First-principles data

* TlNiMnSe3 (space group #11): DFT-r2SCAN energy above the convex hull 65 meV per atom, E_coh per atom 3.45 eV/atom, density of states at the Fermi level 0.44 per eV per atom, bare Sommerfeld coefficient 6.30 mJ/(mol K²), mass density 6.59 g/cm^3, formation energy E_f calculated with spin–orbit coupling (SOC) -0.503 eV/atom